Simulation summary

When Ba1 Ca1 S2 (R-3m) is calculated with r2SCAN, the calculated density is 3.594 g/cm^3, the nearest-neighbor distance averaged over all atoms is 2.982 angstrom, the length of lattice vector a is 4.277 angstrom, the unit-cell parameter c is 21.13 angstrom and the S-site bond length averaged over the 6 nearest neighbours is 3.037 angstrom.
When S4 Sc3 (Cmmm) is calculated with r²SCAN+rVV10, the calculated density is 3.17 g/cm^3, the energy relative to competing phases is 5 meV per atom, the cohesive energy Ec is 5.79 eV/atom and the Fermi-level density of states is 0.26 per eV per atom.
We ran r2SCAN on Co2 Fe1 Ir2 Mn1 Pb2 (P-4m2) and found that its calculated density is 13.73 g/cm^3, its nearest-neighbor distance averaged over all atoms is 2.708 angstrom, its length of lattice vector a is 4.443 angstrom, its unit-cell parameter c is 6.292 angstrom and its Pb-site bond length averaged over the 8 nearest neighbours is 2.722 angstrom.
We ran r2SCAN on Gd9 Nb1 O28 Ti6 (P1) and found that its calculated density is 6.77 g/cm^3, its energy relative to competing phases is 30 meV per atom and its cohesive energy Ec is 6.98 eV/atom.
We ran r²SCAN+U on rhodonite (MnSiO3) (P-1) and found that its calculated density is 3.74 g/cm^3 and its energy relative to competing phases is -4 meV per atom. Experiment gives it a density of 3.727 g/cm³ (rhodonite, 298 K, X-ray).
We ran r²SCAN+U on In1 Ir1 O5 Ti1 (Cc) and found that its calculated density is 7.85 g/cm^3 and its energy relative to competing phases is 126 meV per atom.
We ran r²SCAN+rVV10 on Mg4 Na1 Ti1 (Pmma) and found that its calculated density is 2.07 g/cm^3, its energy relative to competing phases is 113 meV per atom, its cohesive energy Ec is 2.11 eV/atom and its Fermi-level density of states is 0.46 per eV per atom.
When Ba2 Ir1 Rh1 Zn6 (R-3m) is calculated with r2SCAN, the calculated density is 7.18 g/cm^3.
When C3 Sc2 W1 (C2/m) is calculated with r2SCAN, the calculated density is 7.47 g/cm^3, the energy relative to competing phases is 4 meV per atom, the cohesive energy Ec is 7.03 eV/atom and the Fermi-level density of states is 0.14 per eV per atom.
When Na2 Nb1 O6 Sb1 (P2_1/c) is calculated with r2SCAN, the calculated density is 5.13 g/cm^3, the energy relative to competing phases is 11 meV per atom and the cohesive energy Ec is 5.07 eV/atom.
When Ti2Fe2Ir2ZnSi (P4mm) is calculated with r2SCAN, the calculated density is 11.19 g/cm^3, the energy relative to competing phases is 67 meV per atom, the cohesive energy Ec is 5.47 eV/atom and the Fermi-level density of states is 0.05 per eV per atom.
We ran r²SCAN+rVV10 on Ac2BiO2 (Cmce) and found that its calculated density is 8.94 g/cm^3, its energy relative to competing phases is -111 meV per atom and its cohesive energy Ec is 6.08 eV/atom.
We ran HSE06+D3 on C18H10Cl2Sb2 (P2_1/c) and found that its calculated density is 2.032 g/cm^3, its nearest-neighbor distance averaged over all atoms is 1.299 angstrom, its length of lattice vector a is 14.28 angstrom, its b lattice parameter is 7.829 angstrom, its unit-cell parameter c is 7.970 angstrom and its lattice parameter β (conventional cell) is 97.41 deg.
When amorphous Mn52Co33B15 is calculated with r2SCAN (remark: a learned potential made the glass), the mass density (ρ) is 6.939 g/cm^3, the mean coordination number is 12.05, the mean bond length ⟨d⟩ is 2.554 angstrom and the formation energy E_f is 0.019 eV/atom.
When Hf1 N1 Ta1 (P4/nmm) is calculated with PBEsol, the calculated density is 14.93 g/cm^3, the energy relative to competing phases is 47 meV per atom and the Fermi-level density of states is 0.49 per eV per atom.
When a-Fe71Ti9B20 is calculated with r2SCAN (remark: a learned potential made the glass), the mass density (ρ) is 6.992 g/cm^3, the mean coordination number is 12.235, the mean bond length ⟨d⟩ is 2.502 angstrom and the formation energy E_f is -0.025 eV/atom.
When CdI2-type HfS2 is calculated with r²SCAN+rVV10, the calculated density is 6.02 g/cm^3, the energy relative to competing phases is -87 meV per atom and the cohesive energy Ec is 6.10 eV/atom. When HfS2 (P-3m1) is measured, the density is 6.18 g/cm³ (pycnometry).
When V5W2Cr (I4/mmm) is calculated with r2SCAN, the calculated density is 10.2 g/cm^3.
We ran r2SCAN on TlI-type AgCl (Cmcm) and found that its calculated density is 5.83 g/cm^3, its energy relative to competing phases is 30 meV per atom and its cohesive energy Ec is 2.70 eV/atom. In experiments on AgCl (Fm-3m), the cohesive energy is 545 kJ/mol (heats of formation). In experiments on AgCl (cerargyrite, Fm-3m), the density is 5.56 g/cm³ (given as specific gravity).
We ran r2SCAN on C3 Hf4 N1 (R-3m) and found that its calculated density is 12.89 g/cm^3, its energy relative to competing phases is 8 meV per atom, its cohesive energy Ec is 7.98 eV/atom and its Fermi-level density of states is 0.14 per eV per atom.
We ran r²SCAN+rVV10 on C5 Cl1 F1 Y2 Zr4 (R3m) and found that its calculated density is 5.68 g/cm^3, its energy relative to competing phases is 65 meV per atom, its cohesive energy Ec is 7.10 eV/atom and its Fermi-level density of states is 0.11 per eV per atom.
We ran r²SCAN+rVV10 on Cd1 Cu15 La16 Sb32 (I-42m) (NM calculation) and found that its calculated density is 7.48 g/cm^3, its cohesive energy Ec is 4.29 eV/atom and its Fermi-level density of states is 0.289 per eV per atom.
We ran r2SCAN on Lu6 Zn23 (Fm-3m) and found that its calculated density is 8.93 g/cm^3, its energy relative to competing phases is 9 meV per atom, its cohesive energy Ec is 2.39 eV/atom and its Fermi-level density of states is 0.28 per eV per atom.
When non-crystalline 80TeO2-15Li2O-5TiO2 (mol%) is calculated with r²SCAN+rVV10 (remark: a learned potential made the glass), the mass density (ρ) is 4.98 g/cm^3.